DFT results

Within HSE06 under pressure (with r2SCAN's cells and pressures), potassium metaarsenite (KAsO₂) [Pbcm] is found to have a derivative of the minimum direct HSE06 bandgap with respect to ln V of 0.86 eV. Within PBE+D3(BJ), ordered InTe₀.₂₅Se₀.₅S₀.₂₅ [P3m1] is found to have a softest optical mode frequency at q = 0 (negative if unstable) of 16.70 cm^-1.